## Mg3RhGa3 in C2/m
r²SCAN results
C44: 31.0 GPa
C55: 47.8 GPa
C66: 32.2 GPa
C15: -0.4 GPa
C25: 8.0 GPa
C35: -0.6 GPa

## cobalt borate phosphate (Co3(BO3)(PO4)) in Cm
r²SCAN+U results
C11: 162 GPa
C12: 68.2 GPa
C13: 90.8 GPa
C22: 190 GPa
C23: 58.9 GPa
C33: 187 GPa